{"formula": "F-43m ZnS(110) on Ia-3 Gd2O3(110)", "xc": "r2SCAN+rVV10", "separation work [J/m^2]": 1.46, "smallest cross-interface atomic separation [Å]": 1.93, "interface dipole [eV]": 2.66}
{"formula": "ZrIr3(100)/TaC(100)", "xc": "r2SCAN+rVV10", "separation work [J/m^2]": 3.93, "smallest cross-interface atomic separation [Å]": 2.19, "contact potential [eV]": 1.61}